Calculated properties

We ran DFT-r2SCAN on Os2TlKO8 (C2/m) and found that its site-averaged Os spin moment (incl. induced contributions) is 1 μ_B.